[r2SCAN+U] gadolinium chromium ruthenium oxide GdCrRuO6 in Cc: calculated least direct gap = 0.65 eV
[r2SCAN meta-GGA] potassium tantalum oxide K2Ta4O11 in R-3c: net moment = 0.00 μB per atom
[MACE-MPA-0+D3(BJ) (machine-learned potential)] Tl2Ga2S3Te in P3m1, 1.5 GPa: lowest optical phonon at the zone centre (negative if imaginary) = 14.22 cm⁻¹
[r2SCAN + spin-orbit coupling] Cs3(NH3)4F3 in I-43d, electrons: Seebeck coefficient at 900 K (doping 1e+18 per cm³) = -532 μV/K, Seebeck coefficient at 900 K (doping 1e+19 per cm³) = -335 μV/K, Seebeck coefficient at 900 K (doping 1e+20 per cm³) = -154 μV/K
[HSE06 hybrid DFT] GeO2 (germanium(IV) oxide) in Ama2: lattice constant a = 8.648 Å, lattice constant b = 9.063 Å, lattice constant c = 5.138 Å, density = 3.451 g/cm³ [experimental value: GeO2 (amorphous, vitreous): density 3.637 g/cm³ (298 K)]
[r2SCAN+rVV10] P42/mnm SnO2(110) deposited on Fm-3m Mg2Ge(110): work of separation = 1.55 J/m², shortest distance across = 1.98 Å, interface dipole = 1.53 eV
[r2SCAN meta-GGA] PrInO3 (praseodymium indate) in Pnma, 600 K: cubic forces at classical thermal displacements percent of harmonic = 23, four phonon percent of heat carrying phonons scattering = 21, tunnelling percent of conductivity = 30
[r2SCAN+rVV10] tantalum palladium telluride TaPd2Te3 in P21/m: plasma frequency = 2.16 eV, rms Fermi velocity = 3.59 ×10⁵ m/s, resistivity times mean free path = 41.6 ×10⁻¹⁶ Ω m², lowest plasma frequency = 0.93 eV, highest plasma frequency = 3.22 eV, resistivity times mean free path along best axis = 20.1 ×10⁻¹⁶ Ω m²
[r2SCAN+rVV10] zirconium nitride Zr8N5 in P-4m2: shear modulus = 88 GPa, Young's modulus = 231 GPa
[r2SCAN meta-GGA] Au-Al-Sn compound AuAlSn in P4/nmm: colour CIELAB (L*) = 85, colour CIELAB (a*) = -1, colour CIELAB (b*) = -3, colour CIELAB (C*) = 3
[r2SCAN with HSE06 band edges] V3Pd on Si(001) (remark: this method failed its lab check): electron barrier = 0.53 eV, hole barrier = 0.59 eV
[r2SCAN+rVV10] MnGa2Se4 in I-4, (110) surface (remark: may be polar): surface energy = 0.69 J/m²
[r2SCAN+U] Sr2Ni(SeO3)2Cl2 in P21/c: rms displacement along one axis at 298 K (Sr) = 0.107 Å, rms displacement along one axis at 298 K (Ni) = 0.089 Å, rms displacement along one axis at 298 K (Se) = 0.089 Å, rms displacement along one axis at 298 K (Cl) = 0.121 Å, rms displacement along one axis at 298 K (O) = 0.112 Å
[r2SCAN meta-GGA] Li-Mg-Au compound Li5MgAu6 in P2/m: colour CIELAB (L*) = 93, colour CIELAB (a*) = -3, colour CIELAB (b*) = 2, colour CIELAB (C*) = 3
[r2SCAN meta-GGA] scandium palladium antimonide Sc6Pd5Sb in Cmmm: wavelength (dip in reflectance) = 450 nm, reflectance (dip in reflectance) = 28 %
[r2SCAN meta-GGA] TlBa2O3Br in P4/nmm: mean electron mass = 0.31 electron masses
[r2SCAN with HSE06 band edges] tetragonal rutile tin(IV) oxide, Al on the Sn site (AlSn), growth conditions most conducive to defect formation (remark: further charges may be stable): formation energy with Fermi level at valence band top (charge +2) = 2.49 eV, formation energy with Fermi level at valence band top (charge +1) = 2.04 eV, formation energy with Fermi level at valence band top (charge 0) = 2.04 eV, formation energy with Fermi level at valence band top (charge -1) = 3.15 eV
[r2SCAN+U] lithium manganese oxide LiMn16O32 in Pm: energy of formation = -1.85 eV per atom
[HSE06 hybrid DFT] NaSmS2 in R-3m (remark: 4f levels left out): calculated least direct gap = 3.85 eV
[r2SCAN meta-GGA] L10 iron palladium, 300 K: frequency below which heat is carried (50%) = 92 cm-1, frequency below which heat is carried (90%) = 176 cm-1
[r2SCAN meta-GGA] palladium silver sulfide Pd3AgS in Pma2: interband ε2 (3 eV) = 9.3, interband ε2 (5 eV) = 6.3
[r2SCAN+rVV10] C14H22O4 in P-1: mean Bader basin volume (C) = 8.8 Å³, mean Bader basin volume (H) = 6.6 Å³, mean Bader basin volume (O) = 15.0 Å³
[r2SCAN meta-GGA] Cs2PbGeO4 in Pmmn: electrons per atom (filled shells, Ge 4s) = 0.5, band centre from the valence band top (filled shells, Ge 4s) = -6.51 eV, electrons per atom (filled shells, Ge 4p) = 1.0, band centre from the valence band top (filled shells, Ge 4p) = -3.33 eV, electrons per atom (filled shells, O 2p) = 5.1, band centre from the valence band top (filled shells, O 2p) = -1.71 eV
[r2SCAN meta-GGA] silver molybdenum fluoride Ag6MoF12 in R-3: states at the Fermi level = 0.39 per eV per atom